Computed values

When Tl2PbPuS4 in P2/m is calculated with r2SCAN+rVV10, the distance to the next valence band of its spin is 0.62 eV. When Ba4Nd2Cu2O9 in P-4n2 is calculated with r²SCAN, the distance to the next valence band of its spin is 0.00 eV. We ran r2SCAN+U on Tl2WCl2F4 in C2/m and found that its distance to the next valence band of its spin is 0.06 eV. We ran r2SCAN+rVV10 on CePI in C2/m and found that its distance to the next valence band of its spin is 0.05 eV. When GdSb3O9 in P21/m is calculated with r²SCAN, the distance to the next valence band of its spin is 0.00 eV. We ran r²SCAN on MgMnHfSe4 in Imma and found that its distance to the next valence band of its spin is 0.00 eV. We ran r2SCAN+U+rVV10 on NaTl3Mn2Cl8 in P-3m1 and found that its distance to the next valence band of its spin is 0.01 eV. When CaMg14FeO16 in Pmmm is calculated with r2SCAN+U, the distance to the next valence band of its spin is 0.78 eV. When spinel Co3Se4 in Fd-3m is calculated with r²SCAN, the distance to the next valence band of its spin is 0.00 eV. When CrCmO4Cl in C2/m is calculated with r²SCAN, the distance to the next valence band of its spin is 0.32 eV. We ran r2SCAN+rVV10 on K3Y3PaS8 in R-3m and found that its distance to the next valence band of its spin is 2.34 eV and its distance to the valence top of the other spin is 2.29 eV. When Gd2CF2 in P-3m1 is calculated with r²SCAN, the distance to the next valence band of its spin is 0.00 eV.